Computed values

Li2Ag intermetallic [P6/mmm]; r²SCAN; enthalpy of formation: -0.1 eV/atom
B2 ScMg; PBE; enthalpy of formation: 0.0 eV/atom
NaIn2 [P63/mmc]; r²SCAN; enthalpy of formation: -0.2 eV/atom
SrPtSb-type BaPtAs; r2SCAN+rVV10; enthalpy of formation: -1.1 eV/atom